DFT results

According to r2SCAN+rVV10, Br6Cs2LiSb (Fm-3m, No. 225) has an electron DOS effective mass of 1.4 m_0, an effective density of states in the conduction band at room temperature of 4.3e+19 cm⁻³, an energy difference between the first and second conduction bands of 0.91 eV, an effective mass of holes of 1.2 m_0, a density of states effective mass of holes of 4.5 m_0 and an effective density of states in the valence band at room temperature of 2.4e+20 cm⁻³.
According to DFT-r2SCAN, Na3LaTi2Nb2O12 (C2) has an electron DOS effective mass of 1.8 m_0, an effective density of states in the conduction band at room temperature of 5.9e+19 cm⁻³, an energy difference between the first and second conduction bands of 0.41 eV, an effective mass of holes of 2.0 m_0, a density of states effective mass of holes of 5.1 m_0 and an effective density of states in the valence band at room temperature of 2.9e+20 cm⁻³.
According to r2SCAN+rVV10, RbKS (Pnma) has an electron DOS effective mass of 0.32 m_0, an effective density of states in the conduction band at room temperature of 4.6e+18 cm⁻³, an energy difference between the first and second conduction bands of 1.11 eV, an effective mass of holes of 3.4 m_0, a density of states effective mass of holes of 3.7 m_0 and an effective density of states in the valence band at room temperature of 1.8e+20 cm⁻³.
At the DFT-r2SCAN level, CuFO2Sr2 (R-3m, No. 166) shows an electron DOS effective mass of 0.89 m_0, an effective density of states in the conduction band at room temperature of 2.1e+19 cm⁻³, an energy difference between the first and second conduction bands of 2.34 eV, an effective mass of holes of 20 m_0, a density of states effective mass of holes of 29 m_0 and an effective density of states in the valence band at room temperature of 3.9e+21 cm⁻³.